Simulation summary

Formula & Space group & Functional & Result \\
\hline
tetragonal NbMnRh6 & P4/mmm, no. 123 & r2SCAN & maximum spin moment within an atomic sphere 3.87 μ_B \\
monoclinic MnInO3 & P2_1/m, no. 11 & r²SCAN+U & calculated energy band gap 1.60 eV \\